Computed values

HfZrO4(001) surface (P-4m2), outermost layer O, subsurface Zr, from the bulk band edges / r²SCAN / E_vac − E_CBM 3.33 eV
SnGeTe2 (R3m), isolated sheet, 1 layer / r2SCAN+rVV10 (remark: doubtful) / E_vac − E_CBM 4.36 eV
InSb(P2O7)2(001) surface (Pna2_1), outermost layer 2 O, subsurface O, from the bulk band edges / HSE / E_vac − E_CBM 5.75 eV
wurtz-stannite Cu2ZnSiS4(010) surface, outermost layer Cu2S2, subsurface SiS, from the bulk band edges / r²SCAN / E_vac − E_CBM 3.30 eV